Calculated properties

Crystal	Space group	Case	Theory	Computed band-gap energy [eV]
tetragonal Ag₃Y₄Zn	P4/mmm, No. 123	+2% (001) biaxial strain, out-of-plane dimension fixed	DFT-PBEsol	0.00
cubic Ba₄Cu₆F₁₉	I23, No. 197	-	DFT-HSE06	0.00